First-principles data

crystal; method; remark; pressure (p) [GPa]
a-Si0.29C0.42H0.29 (mass density 2.034 g cm⁻³); r²SCAN+rVV10; a learned potential made the glass; -3.2
a-N38Si62 (mass density 2.305 g cm⁻³); r²SCAN+rVV10; a learned potential made the glass; -5.0